cubic perovskite TlMnCl3 (Pm-3m) | vdW-DF-cx | C33: 67.5 GPa | C44: 17.9 GPa | C66: 17.9 GPa
ordered FeSi₀.₇₅Ge₀.₂₅ (Im-3m, #229) | DFT-r2SCAN | V/N: 10.5 Å³/atom
Co₅B₁₆ (101) (Pmma, #51), B-terminated, with B, Co (out of CoB₂), B (out of CoB) and B beneath and, on the other side, terminated by Co (out of CoB), with 2 B (out of CoB₂), B, Co and B beneath | DFT-r2SCAN | avg. surface energy γ_s: 2.72 J m⁻² | average tensile surface stress (τ_11 + τ_22)/2: 1.7 N/m
Sr4SeS3 (C2/m), F on S's site, site 4i at 0.25 0 0.75, in the growth that favours it most | r2SCAN+rVV10 with HSE06 band edges | formation energy for E_F in the middle of the band gap: -0.33 eV
Sc₄RhZn₂Al (R-3m, #166) | DFT-r2SCAN | resistivity–mean free path product along the worst axis: 20.2 ×10⁻¹⁶ Ω m²
LaPuO2I2 (P4mm) | r2SCAN+rVV10 | distance to the convex hull: 7 meV/atom | cohesive energy: 5.66 eV/atom | volumetric mass density: 7.24 g/cm3 | spin-orbit-corrected formation energy per atom: -2.885 eV/atom
Au₈Ag, thin (110)-oriented layer, parent-cubic {100} orientation, with a thickness of about 12 Å | DFT-PBEsol | electron work function: 5.14 eV
ordered Hf₀.₂₅Ti₀.₇₅O₂ (P422, #89), cell parameters taken from HfZr₃O₈ | DFT-r2SCAN | threshold energy for strong absorption (10 per micrometer): 2.915 eV | R at 589 nm: 24.83 % | n at 589 nm: 2.986 | extinction coefficient at 589 nm: 0.044 | n at 193 nm: 2.097 | extinction coefficient at 193 nm: 1.935
Ba₂SnTiO₆ (Fm-3m, #225), uniaxial [110] strain of -1.5% | GW (G0W0 from PBE) | calculated smallest direct gap: 4.876 eV
Sr2UHfP4 (P2/m) | DFT-HSE06 | calculated bandgap: 0.00 eV
SrCaSnN (Cmcm) | DFT-r2SCAN | DOS at E_F: 0.15 per eV per atom
Rb₂NiF₆ (Fm-3m, #225) | r2SCAN+U | highest lattice vibrational frequency: 675 cm-1 | highest long-wavelength LO phonon frequency ω_LO: 675 cm-1 | average phonon frequency ⟨ω⟩: 272 cm-1 | Θ_D from the first moment of the phonon DOS: 522 K | largest phonon band gap: 163 cm-1 | zero-point energy correction: 50.6 meV/atom
AgAuS (P2₁/m, #11) | r2SCAN with spin–orbit coupling (remark: The undoped crystal's own electrons and holes change the coefficient by 10 μV/K or more up to 10¹⁸ per cm³ at 600 K and up to 10¹⁹ at 900 K, and the second set's often at heavier doping and lower temperature too. Those values, of which some even have their sign reversed, hang on the gap, and on giving electrons and holes the same relaxation time. r2SCAN usually makes a gap too narrow. HSE06 gives these bands a gap of 0.75 eV) | undoped electrical conductivity over relaxation time along the third principal axis at 300 K: 0.00025 ×10¹⁸ per Ω m s | undoped electrical conductivity over relaxation time along the third principal axis at 600 K: 0.029 ×10¹⁸ per Ω m s | undoped electrical conductivity over relaxation time along the third principal axis at 900 K: 0.19 ×10¹⁸ per Ω m s
Y₃Pd₃Zn (Cmcm, #63) | DFT-r2SCAN | width of the energy range where the principal components of Re ε differ in sign: 0.00 eV | average interband ε₂ between 800 and 2500 nm: 44
Sr2NiPd4Sb3 (P-4m2) | DFT-r2SCAN | DOS at E_F: 0.51 per eV per atom
Sr₆Co₃FeO₁₂ (C2, #5) | r2SCAN+U | effective mass of electrons: 21.00 m_e
Co₆AlSi (P4/mmm, #123) | DFT-r2SCAN | volumetric mass density: 7.74 g/cm3 | energy relative to competing phases: 17 meV/atom | cohesive energy: 4.80 eV/atom | electronic DOS g(E_F): 0.40 per eV per atom
a-ZrO₂/crystalline Hf₃TaN₄ interface, interfacial oxygen 4.5 nm⁻² | r2SCAN with HSE06 band edges (remark: a learned potential made the glass; doubtful) | p-SBH: 3.914 eV
Cs₂(N₃)Br (P4/mbm, #127) | r2SCAN+rVV10 | effective mass of electrons: 0.70 m_e
Ca₃SnTe₄ (Pm-3m, #221) | DFT-r2SCAN | B_0: 42 GPa
NiZnP₂ (Cmcm, #63) | DFT-HSE06 | calculated bandgap: 0.00 eV
ordered Si₀.₅Ge₀.₅ (P-6m2, #187), shear strain of +3.6% between the [0001] and [11-20] directions | PET-OMat-S (machine-learned potential) | lowest q = 0 optical phonon frequency ν_opt (minus sign if imaginary): 65.85 cm-1
InZr₄Te₈ (R-3m, #166) | r2SCAN+rVV10 | shear modulus μ: 20 GPa | Young's modulus of elasticity: 48 GPa
C₁₂H₆N₄O₂Zn (Pc, #7) | r2SCAN and r2SCAN+rVV10 (remark: signs depend on the cell's orientation) | electro-optical coefficient r21: 1.05 pm/V | electro-optical coefficient r42: -0.82 pm/V | electro-optical coefficient r11: -0.81 pm/V | electro-optical coefficient r62: 0.74 pm/V | electro-optical coefficient r23: -0.33 pm/V | electro-optical coefficient r31: 0.22 pm/V